Computed values

crystal  space group  theory  result
Ag1 P2  No. 14  r2SCAN  volume of the unit cell 227.4 Å³; number of atoms in the cell 12; volume per atom 18.95 Å³
Al1 O1 Zr3  No. 63  r²SCAN+rVV10  volume of the unit cell (Z = 4) 342.8 Å³; volume per atom 17.14 Å³